Cu4Mo3WO14 (P1) by r2SCAN+rVV10 (remark: doubtful: it includes the strain energy of another functional's geometry) → formation energy referenced to the P-1 phases of Cu2Mo2O7 and Cu2W2O7 -1.875 meV per atom